| Crystal | Symmetry | Theory | Conventional cell volume (8 atoms) [Å³] |
|---|---|---|---|
| Ba3 O4 Sr1 | No. 221 | rigid-ion Morse (force field) | 159.6 |